DFT results

| Crystal | Space group | System | Method | Remark | Result |
|---|---|---|---|---|---|
| SmAgSe$_2$ | P3m1 | temperature: 300, carriers: holes, doping: 19 | r²SCAN | - | AMSET hole mobility along the second-best axis at 300 K 35 cm2/V·s; AMSET electrical conductivity at 300 K for a hole concentration of 10¹⁹ cm⁻³ 76 S/cm; hole deformation potential Ξ$_h$ 1.8 eV |
| GaAl$_2$P$_2$As | I$\bar{4}$m2 | - | PBEsol | - | lowest Γ-point phonon frequency excluding acoustic modes (imaginary reported as negative) 91.36 1/cm; average lattice thermal conductivity at 300 K 37.78 W/mK; in-plane (⊥ c) lattice thermal conductivity at 300 K 42.56 W/mK; mean phonon thermal conductivity κ$_{ph}$ at 300 K, excluding phonon-isotope scattering 38.54 W/mK; ⟨ε$_∞$⟩ 9.563; n$_∞$ (orientational average) 3.092 |
| RuCuTi$_2$ | P4/mmm | lattice parameters set to RuCuAl$_2$ values | PBE | - | average DOS within approximately ±0.2 eV of the Fermi level 0.863 states/eV per atom; average band velocity magnitude at E$_F$ 2.850 10⁵ m/s |
| YPt$_2$Sn | Fm$\bar{3}$m | - | PBEsol | without LO-TO splitting | highest phonon wavenumber at q = 0 (without LO–TO splitting) 175 1/cm |
| Li$_3$GaGeO$_5$ | Pna2$_1$ | - | DD-r²SCANH with spin-orbit coupling | - | calculated electronic band gap 7.22 eV |
| KNO | P-1 | - | r²SCAN | - | clamped-ion permittivity ε$_∞$ computed with the r2SCAN functional 2.53 |
| O1-cobalt(IV) oxide | P$\bar{3}$m1 | - | r²SCAN+U | - | calculated density 4.80 g cm⁻³; formation energy ΔE$_{cp}$ relative to the most competing phases 187 meV atom⁻¹ |
| GeSbAsO$_6$ | P312 | - | r²SCAN+rVV10 | - | calculated density 5.92 g cm⁻³; formation energy ΔE$_{cp}$ relative to the most competing phases 79 meV atom⁻¹; crystal binding energy relative to isolated atoms 4.52 eV atom⁻¹ |
| B2CTe | R3m | sheet, 3 layers | rVV10 | - | energy of cleavage 0.69 J/m² |
| HfNBr | Pmmn | - | r²SCAN, of the electrons alone, at long wavelengths | - | optical birefringence 0.476; index of refraction (n) 2.217 |
| Li$_2$Ni$_2$TiO$_5$ | C2 | - | r²SCAN+U | - | maximum local magnetic moment 1.66 μ_B; μ$_{0M}$ 0.00 T; energetic preference for ferromagnetism over the lowest-lying alternative ordering -56 meV per magnetic atom |
| lanthanum tritelluride (LaTe$_3$) | Pm$\bar{3}$m | - | PBE | - | E$_f$ -0.72 eV atom⁻¹ |